Computed values

Within DFT (r2SCAN), BaPbSi2O6 (Cmcm) is found to have a stiffness coefficient c<sub>44</sub> of 35.8 GPa, a stiffness coefficient c<sub>55</sub> of 30.6 GPa and a stiffness coefficient c<sub>66</sub> of 16.9 GPa.
Ba<sub>6</sub>F<sub>3</sub>N<sub>2</sub>P (C2/m) was studied in r2SCAN+rVV10, where its stiffness coefficient c<sub>44</sub> equals 14.2 GPa, its stiffness coefficient c<sub>55</sub> equals 19.2 GPa, its stiffness coefficient c<sub>66</sub> equals 17.6 GPa, its stiffness coefficient c<sub>15</sub> equals -4.8 GPa, its stiffness coefficient c<sub>25</sub> equals 0.2 GPa and its stiffness coefficient c<sub>35</sub> equals -0.3 GPa.
Within DFT (r2SCAN), Ba<sub>2</sub>Ga<sub>3</sub>Ge (barium gallium germanide) (Fmmm) is found to have a stiffness coefficient c<sub>44</sub> of 31.1 GPa, a stiffness coefficient c<sub>55</sub> of 44.4 GPa and a stiffness coefficient c<sub>66</sub> of 31.7 GPa.
Hf2CuAg3 (P4mm) was studied in DFT (r2SCAN), where its stiffness coefficient c<sub>11</sub> equals 149 GPa, its stiffness coefficient c<sub>12</sub> equals 143 GPa, its stiffness coefficient c<sub>13</sub> equals 109 GPa, its stiffness coefficient c<sub>33</sub> equals 187 GPa, its stiffness coefficient c<sub>44</sub> equals 60.9 GPa and its stiffness coefficient c<sub>66</sub> equals 105 GPa.
the Gd-Cu-In compound GdCu<sub>4</sub>In (F-43m) was studied in DFT (r2SCAN), where its stiffness coefficient c<sub>11</sub> equals 172 GPa, its stiffness coefficient c<sub>12</sub> equals 84.4 GPa and its stiffness coefficient c<sub>44</sub> equals 63.3 GPa.
As<sub>3</sub>Sc<sub>8</sub>Se<sub>4</sub> (C2/m) was studied in DFT (r2SCAN), where its stiffness coefficient c<sub>11</sub> equals 192 GPa, its stiffness coefficient c<sub>12</sub> equals 30.4 GPa, its stiffness coefficient c<sub>13</sub> equals 30.2 GPa, its stiffness coefficient c<sub>22</sub> equals 189 GPa, its stiffness coefficient c<sub>23</sub> equals 30.6 GPa and its stiffness coefficient c<sub>33</sub> equals 189 GPa.
LaO<sub>6</sub>RhTe (P-31c) was studied in DFT (r2SCAN), where its stiffness coefficient c<sub>11</sub> equals 253 GPa, its stiffness coefficient c<sub>12</sub> equals 143 GPa, its stiffness coefficient c<sub>13</sub> equals 104 GPa, its stiffness coefficient c<sub>33</sub> equals 176 GPa, its stiffness coefficient c<sub>44</sub> equals 60.0 GPa and its stiffness coefficient c<sub>15</sub> equals 19.8 GPa.
Within DFT (r2SCAN), SrNiAs (strontium nickel arsenide) (P6<sub>3</sub>/mmc) is found to have a stiffness coefficient c<sub>11</sub> of 147 GPa, a stiffness coefficient c<sub>12</sub> of 64.9 GPa, a stiffness coefficient c<sub>13</sub> of 39.1 GPa, a stiffness coefficient c<sub>33</sub> of 106 GPa and a stiffness coefficient c<sub>44</sub> of 36.0 GPa.
niobium digermanide (NbGe<sub>2</sub>) (Fddd) was studied in DFT (r2SCAN), where its stiffness coefficient c<sub>44</sub> equals 85.4 GPa, its stiffness coefficient c<sub>55</sub> equals 109 GPa and its stiffness coefficient c<sub>66</sub> equals 110 GPa.
the Sc-Pd-Au compound ScPdAu<sub>6</sub> (C2/m) was studied in DFT (r2SCAN), where its stiffness coefficient c<sub>46</sub> equals 15.9 GPa.
the Ba-Cu-Ga-Al compound BaCu<sub>2</sub>Ga<sub>2</sub>Al (Cmcm) was studied in DFT (r2SCAN), where its stiffness coefficient c<sub>11</sub> equals 137 GPa, its stiffness coefficient c<sub>12</sub> equals 43.6 GPa, its stiffness coefficient c<sub>13</sub> equals 41.7 GPa, its stiffness coefficient c<sub>22</sub> equals 135 GPa, its stiffness coefficient c<sub>23</sub> equals 50.6 GPa and its stiffness coefficient c<sub>33</sub> equals 149 GPa.
SrMnF<sub>6</sub> (strontium manganese fluoride) (R-3) was studied in r2SCAN+U, where its stiffness coefficient c<sub>11</sub> equals 30.8 GPa, its stiffness coefficient c<sub>12</sub> equals 2.2 GPa, its stiffness coefficient c<sub>13</sub> equals 11.6 GPa, its stiffness coefficient c<sub>33</sub> equals 42.6 GPa, its stiffness coefficient c<sub>44</sub> equals 23.9 GPa and its stiffness coefficient c<sub>14</sub> equals -9.4 GPa.